Calculations on YNi2Sb (space group P63/mmc) with r2SCAN yield an yttrium 4d density of states at the Fermi energy per eV per yttrium atom of 0.48, a nickel 3d density of states at the Fermi energy per eV per nickel atom of 0.44, an antimony 5s density of states at the Fermi energy per eV per antimony atom of 0.016 and an antimony 5p density of states at the Fermi energy per eV per antimony atom of 0.30.
With r2SCAN, we obtain for Fe5Ir4 (space group I4/mmm) an iron 3d density of states at the Fermi energy per eV per iron atom of 0.60 and an iridium 5d density of states at the Fermi energy per eV per iridium atom of 0.77.
With r2SCAN, we obtain for Zr2TiIr2In3 (space group Amm2) a zirconium 4d density of states at the Fermi energy per eV per zirconium atom of 0.32, a titanium 3d density of states at the Fermi energy per eV per titanium atom of 0.45, an iridium 5d density of states at the Fermi energy per eV per iridium atom of 0.29, an indium 5s density of states at the Fermi energy per eV per indium atom of 0.022 and an indium 5p density of states at the Fermi energy per eV per indium atom of 0.13.
Calculations on CeYb(PO4)2 (space group C2) with r²SCAN+U yield a cerium 5d density of states at the Fermi energy per eV per cerium atom of 0.012, a cerium 4f density of states at the Fermi energy per eV per cerium atom of 4.83, an ytterbium 5d density of states at the Fermi energy per eV per ytterbium atom of 0.015, an ytterbium 4f density of states at the Fermi energy per eV per ytterbium atom of 4.70, a phosphorus 3p density of states at the Fermi energy per eV per phosphorus atom of 0.003 and an oxygen 2p density of states at the Fermi energy per eV per oxygen atom of 0.028.
With r2SCAN, we obtain for TiCrGeC (space group P-3m1) a titanium 3d density of states at the Fermi energy per eV per titanium atom of 0.61, a chromium 3d density of states at the Fermi energy per eV per chromium atom of 0.59, a germanium 4s density of states at the Fermi energy per eV per germanium atom of 0.012, a germanium 4p density of states at the Fermi energy per eV per germanium atom of 0.19 and a carbon 2p density of states at the Fermi energy per eV per carbon atom of 0.039.
With r2SCAN, we obtain for IrPt2Sb6 (space group P-31m) an iridium 5d density of states at the Fermi energy per eV per iridium atom of 0.25, a platinum 5d density of states at the Fermi energy per eV per platinum atom of 0.090, an antimony 5s density of states at the Fermi energy per eV per antimony atom of 0.016 and an antimony 5p density of states at the Fermi energy per eV per antimony atom of 0.37.
With r2SCAN, we obtain for V6P2N (space group C2/m) a vanadium 3d density of states at the Fermi energy per eV per vanadium atom of 0.79, a phosphorus 3p density of states at the Fermi energy per eV per phosphorus atom of 0.055 and a nitrogen 2p density of states at the Fermi energy per eV per nitrogen atom of 0.062.
With r2SCAN, we obtain for Zr2SiSb3 (space group P-4m2) a zirconium 4d density of states at the Fermi energy per eV per zirconium atom of 0.40, a silicon 3p density of states at the Fermi energy per eV per silicon atom of 0.11, an antimony 5s density of states at the Fermi energy per eV per antimony atom of 0.017 and an antimony 5p density of states at the Fermi energy per eV per antimony atom of 0.17.